{"formula": "CoSnU", "sg": "P6̄2m, No. 189", "xc": "DFT (r2SCAN)", "reflectivity (450 nm) [%]": 51, "reflectivity (550 nm) [%]": 56, "reflectivity (633 nm) [%]": 55, "reflectivity (650 nm) [%]": 55}